SevenNet-l3i5 (machine-learned potential) gives Al2 O6 Sr1 Zr1 in R32, rhombohedral a volume of the unit cell (hexagonal axes) of 313.8 Å³ and a number of formula units Z of 3.